Computed values

Cd3Se4Sn [I-42m] by PET-OMat-S (machine-learned potential) → cell volume (Z = 2) 512.8 Å³, volume per atom 32.05 Å³
AgAl2PtTi2 [P-6m2] by PET-OMat-S (machine-learned potential) → unit cell volume (Z = 1) 95.77 Å³
Ca18Ga17BSe18S27 [P3m1] by vdW-DF-cx → unit cell volume 1921 Å³, number of atoms in the cell 81
MgP2 [Pna21] by HSE06 → conventional cell volume (12 atoms) 275.6 Å³
Cd2Cu3Mg3O24PbV6 [P1] by r²SCAN+U → unit-cell volume (39 atoms) 505.0 Å³
CoMn2Ni [P4/mmm] by PBEsol → conventional cell volume (4 atoms) 46.10 Å³, volume per atom 11.52 Å³
Hf6Sn2As [P-62m] by HSE06 → cell volume V 189.1 Å³, number of formula units Z 1
Se4Sn7Te3 [R3m] by r²SCAN → volume of the unit cell (hexagonal axes) 1231 Å³, number of atoms in the cell 42
PtTe [R-3m] by rev-vdW-DF2 → unit cell volume (hexagonal axes, Z = 6) 278.8 Å³, volume per atom 23.23 Å³
Cu2O13Ti6 [C2/m] by r²SCAN+U → unit-cell volume 536.8 Å³, number of formula units Z 2
Ga3O14Si2TaZn3 [P321] by PBEsol → conventional cell volume 253.2 Å³, number of formula units Z 1, volume per atom 11.01 Å³
HgPb3S3Te [Pmm2] by HSE06 → conventional cell volume 229.8 Å³, number of formula units Z 1